First-principles data

TlCs₂AsBr₆ [Fm-3m, #225] / r2SCAN shifted to the HSE06 gap+SOC / long-wavelength refractive index: 2.51 / high-frequency relative permittivity: 6.32 / real part of the complex refractive index at 589 nm: 2.99 / E_onset (direct absorption, α = 1/μm): 0.94 eV / calculated absorption onset energy minus bandgap: 0.15 eV / E_onset (direct absorption, α = 10/μm): 1.98 eV
Li₂ZrCl₆ (lithium zirconium chloride) [R-3, #148] / r2SCAN+rVV10 shifted to the HSE06 gap / long-wavelength refractive index: 1.85 / high-frequency relative permittivity: 3.41 / real part of the complex refractive index at 589 nm: 1.89 / Δn(λ → ∞): 0.028 / double refraction for 589 nm light: 0.030 / Abbe no.: 27